Q: What does HSE give for Pb4MgSe2Te3 [I4mm]?
A: The computed minimum direct energy gap is 0.929 eV.